At the PBEsol level, yttrium scandium telluride (YSc$_{2}$Te$_{3}$) (#164) shows a volume of 26 Å³ per atom.
At the r2SCAN level, half-Heusler VCoGe shows a bulk over shear modulus of 1.94, a longitudinal sound speed of 6.64 km/s, a transverse sound speed of 3.67 km/s, a mean sound speed of 4.09 km/s, a Debye temperature of 510 K and a minimum lattice thermal conductivity of 1.4 W/(m K).
According to r2SCAN+rVV10, a random solid solution of AgGaTeS (#122) has a formation energy of -0.4 eV per atom.
At the r2SCAN+rVV10 with HSE06 band edges level, a Th monovacancy in Ba$_{3}$ThSe$_{5}$S$_{2}$ (#44) (remark: further charges may be stable) shows an emission width at 300 K (electron capture at charge -1) of 0.37 eV.
According to r2SCAN with HSE06 band edges, interstitial O in K2SrP4O12 (I-4) (in the growth that favours it most) has a formation energy with Fermi level at valence band top (charge +2) of 1.74 eV, a formation energy with Fermi level at valence band top (charge +1) of 1.62 eV, a formation energy with Fermi level at valence band top (charge 0) of 3.27 eV, a formation energy with Fermi level at valence band top (charge -1) of 5.02 eV and a formation energy with Fermi level at valence band top (charge -2) of 9.24 eV.
At the r2SCAN+rVV10 level, strontium palladium arsenide (Sr$_{2}$PdAs$_{2}$) (#12) shows a shear modulus of 30.3 GPa, a Young's modulus of 77.5 GPa, a Poisson ratio of 0.28, a density of 5.63 g/cm³, a hydrostatic bulk modulus of 57.7 GPa and a universal anisotropy index of 0.36.
At the HSE06 level, Y$_{2}$MnPt$_{3}$Al$_{4}$ intermetallic (#115) shows a density of states within about 0.4 eV of the Fermi level of 0.485 states/eV per atom, a spin polarisation near the Fermi level of -1.69 % and a largest spin moment on one atom of 4.146 μB.
According to r2SCAN, Y$_{2}$ZrNi$_{9}$ intermetallic (#166) has an elastic constant (C11) of 246 GPa, an elastic constant (C12) of 119 GPa, an elastic constant (C13) of 101 GPa, an elastic constant (C33) of 257 GPa, an elastic constant (C44) of 61.2 GPa and an elastic constant (C14) of 10.0 GPa.
At the r2SCAN level, CsRu(SO$_{4}$)$_{2}$ (#12) shows a field gradient Vzz (Cs) of -7.50 ×10²¹ V/m², a field gradient's asymmetry (Cs) of 0.62, a quadrupole coupling size (Cs) of 0.622 MHz, a highest NQR line (Cs) of 0.128 MHz, a field gradient Vzz (Ru) of -16.7 ×10²¹ V/m² and a field gradient's asymmetry (Ru) of 0.62.
At the r2SCAN + spin-orbit coupling level, yttrium vanadium manganese germanide (YVMnGe$_{2}$) (#119) shows an orbital moments (spins along c, Y) of -0.002 μB, an orbital moments (spins along c, V) of -0.038 μB and an orbital moments (spins along a, V) of -0.032 μB.
At the r2SCAN level, the (103) surface of strontium gold germanide (SrAu$_{2}$Ge$_{2}$) (#139) (Au-terminated, with Ge beneath) shows a tensile surface stress averaged over directions of 1.0 N/m.
According to r2SCAN, In3AlGaP2As3 (Pm) (-1.6% uniaxial strain along [001]) has a hole mass (harmonic mean over directions) of 0.172 m_e, an energy relative to the unstrained cell of 2.289 meV/atom and a uniaxial stress, positive in tension of -1.841 GPa.
At the r2SCAN+U level, Sr$_{2}$LaCoMnO$_{7}$ (#8) (remark: metallic, and in good metals electrons carry most of the heat) shows a bulk over shear modulus of 1.90, a longitudinal sound speed of 6.52 km/s, a transverse sound speed of 3.63 km/s, a mean sound speed of 4.04 km/s, a Debye temperature of 521 K and a minimum lattice thermal conductivity of 1.4 W/(m K).
According to HSE06, Co3P (I-4) (remark: doubtful: it includes the strain energy of another functional's geometry) has a formation energy of -0.3 eV per atom.
At the r2SCAN level, NiCuZn intermetallic (#15) shows a bulk modulus of 165 GPa.
According to r2SCAN, NiCu$_{3}$Al$_{2}$ intermetallic (#65) has a states at the Fermi level of 0.34 per eV per atom.